DFT results

Q: What does the study of doping limits (r²SCAN+rVV10, against HSE06's band edges) give for Pb4SCl6 in Cm?
A: The n-type doping limit below the conduction-band bottom is 1.14 eV and the p-type doping limit above the valence-band top is 1.62 eV.

Task: estimate the the study of doping limits (r²SCAN, against HSE06's band edges) result for AgCuZnSnSe4 in I-4.
Answer: n-type doping limit below the conduction-band bottom 0.01 eV and p-type doping limit above the valence-band top 0.27 eV